formula, space group, system, method, static permittivity entered in the AMSET transport calculation, effective POP energy [meV]
Ga2SbP, I-42d, "temperature: 900, bands: hse06, carriers: electrons, doping: 19", phonons at Γ and the response to a field (r²SCAN), 14.0, 39
ZnInGaO4 (IGZO), R3m, -, phonons at Γ and the response to a field (r²SCAN), 10.7, 68
Sn2Ca3O7, Cmc21, -, phonons at Γ and the response to a field (r²SCAN), 13.5, 63
Al4GeSb2Te, I-42m, -, phonons at Γ and the response to a field (r²SCAN+rVV10), 11.9, 37
chalcopyrite silver aluminium telluride, -, "temperature: 600, bands: hse06, carriers: holes, doping: 19", phonons at Γ and the response to a field (r²SCAN+rVV10), 9.4, 29
Mg4ZnSe5, P21, "temperature: 900, bands: hse06, carriers: electrons, doping: 19", phonons at Γ and the response to a field (r²SCAN), 7.2, 39